Computed values

At the r2SCAN level, NiScC in P4<sub>2</sub>/mmc, No. 131 shows an interband ε2 (0.5 eV) of 19, an interband ε2 (0.75 eV) of 23, an interband ε2 (1 eV) of 14, an interband ε2 (1.25 eV) of 20, an interband ε2 (1.5 eV) of 17 and an interband ε2 (2 eV) of 13.
At the r2SCAN level, In<sub>4</sub>Pt<sub>3</sub>PdBa<sub>2</sub> in P-4m2, No. 115 shows a states at the Fermi level of 0.56 per eV per atom.
According to HSE06 with r²SCAN's spin-orbit shift, monolayer Mo<sub>x</sub>W<sub>1−x</sub>Te<sub>2</sub> (x = 0.75) stacked on monolayer ZrSeS (remark: unreliable, as it has next to no gap) has a theoretical lower sheet's gap of 1.376 eV and a theoretical upper sheet's gap of 1.328 eV.
According to r²SCAN+rVV10, amorphous Hf54Sr46 oxide (remark: a learned potential made the glass; this method failed its lab check; its conductivities tend to be low) has a Allen-Feldman thermal conductivity (600 K) of 0.744 W/(m K).